With HSE06, we obtain for RhSi2 in Fm-3m a density of electronic states g(E) within roughly 0.4 eV on either side of the Fermi level of 0.231 states/eV per atom.

Calculations on intermetallic WRu4Al3 in Cmmm with r2SCAN yield a density of electronic states g(E) within roughly 0.4 eV on either side of the Fermi level of 0.273 states/eV per atom.

With r2SCAN, we obtain for the point defect Ti_Te (q = 0) in TiPd9Te2 (titanium palladium telluride) in P4/mmm (24-atom simulation cell) a density of electronic states g(E) within roughly 0.4 eV on either side of the Fermi level of 0.618 states/eV per atom.

Calculations on ordered TiS1.25Te0.75 in P3m1 with LDA yield a density of electronic states g(E) within roughly 0.4 eV on either side of the Fermi level of 0.485 states/eV per atom.

Calculations on the point defect V_Nb (q = 0) in NbSiSe in P4/nmm (48-atom simulation cell) with r2SCAN+D3(BJ) yield a density of electronic states g(E) within roughly 0.4 eV on either side of the Fermi level of 0.352 states/eV per atom.

With optB88-vdW, we obtain for the point defect In_Ge (next to 1 Ga and 2 Ge) in Ca3Ga2Ge4 (calcium gallium germanide) in C2/m (substituted fraction x = 1/12) a density of electronic states g(E) within roughly 0.4 eV on either side of the Fermi level of 0.245 states/eV per atom.

With rVV10, we obtain for the point defect Mo_i (q = 0) in TaMo3S7Te in P3m1 (36-atom simulation cell) a density of electronic states g(E) within roughly 0.4 eV on either side of the Fermi level of 0.300 states/eV per atom.

Calculations on intermetallic RuIr3 in Fmmm with AM05 yield a density of electronic states g(E) within roughly 0.4 eV on either side of the Fermi level of 0.929 states/eV per atom.